Cu2In4SbAsTe4 in C222, No. 21 by r²SCAN+SOC => unit cell volume 740.7 Å³, number of atoms in the cell 24, volume per atom 30.86 Å³
LuTeF in R-3m by PBEsol => conventional cell volume (hexagonal axes) 405.9 Å³, number of formula units Z 6
NaTa7W10Sb2 in P4/mmm, No. 123 by r2SCAN => unit cell volume 356.6 Å³, number of atoms in the cell 20, volume per atom 17.83 Å³
GeZnO2 in Pmma by LDA => cell volume 113.4 Å³, number of formula units Z 2, volume per atom 14.17 Å³